First-principles data

When LiGe3SbTe5 (R3m, No. 160) (temperature: 600, bands: hse06, carriers: holes, doping: 19) is calculated with perturbation theory (r²SCAN), the high-frequency dielectric constant ε∞ used in the AMSET calculation is 29.9.

We ran r²SCAN with HSE06 band edges on Sr vacancy in Ba2SrO3 (Immm) (remark: further charges may be stable) and found that its zero-phonon transition energy for electron capture by the q = -1 defect is 2.66 eV, its relaxation energy for electron capture in charge state -1 is 0.57 eV, its average vibrational quantum for electron capture by a centre of charge -1 is 35 meV, its lower bound on the HR factor for electron capture at charge -1 is 16.1, its classical NMP barrier (e⁻ capture, initial charge state -1) is 1.92 eV and its free-to-bound emission peak (radiative electron capture, initial q = -1) is 2.09 eV.